With PBEsol, we obtain for Th₄GeAs₃ (Pm3̄m, #221) a unit cell volume of 212.0 Å³ and a number of atoms in the cell of 8.
With r2SCAN+rVV10, we obtain for HfSr₂Te₄ (Pbam, #55) a cell volume V of 484.4 Å³, a number of formula units Z of 2 and a volume per atom of 34.60 Å³.
Calculations on Ag₂B₂TeS₂Se (C2, #5) with LDA yield a volume of the conventional unit cell of 281.0 Å³, a number of atoms in the cell of 16 and a volume per atom of 17.57 Å³.
With r2SCAN+D4, we obtain for LiRhP2O7 (P21) a conventional cell volume (22 atoms) of 253.0 Å³.
With r2SCAN+rVV10, we obtain for CuRhZr₂ (Fm3̄m, #225) a volume of the unit cell of 278.4 Å³, a number of atoms in the cell of 16 and a volume per atom of 17.40 Å³.
Calculations on Sc₂SiSe (R3̄m, #166) with r2SCAN yield a volume of the conventional unit cell (hexagonal axes) of 248.7 Å³, a number of atoms in the cell of 12 and a volume per atom of 20.72 Å³.
Calculations on Bi₃Na₄SbSe₈ (R3̄m, #166) with PBE yield a volume of the unit cell (hexagonal axes) of 1304 Å³ and a number of atoms in the cell of 48.
With HSE06, we obtain for Au2HgGeS4 (Pmn21) a cell volume V (16 atoms) of 390.1 Å³.